LaTiSc2O6 (space group P-3m1) | SevenNet-0 (machine-learned potential) | unit cell volume (Z = 1): 135.4 Å³
monoclinic MgSr2TeO6 (space group C2/m) | DFT (PBEsol) | volume of the conventional unit cell: 248.2 Å³ | number of formula units Z: 2
Cs3RbTl2In2Te4 (space group Pm) | r2SCAN meta-GGA | unit cell volume: 537.8 Å³ | number of atoms in the cell: 12
trigonal MnTmCsBr6 (space group P312) | r²SCAN+U+rVV10 | cell volume V: 342.7 Å³ | number of formula units Z: 1 | volume per atom: 38.08 Å³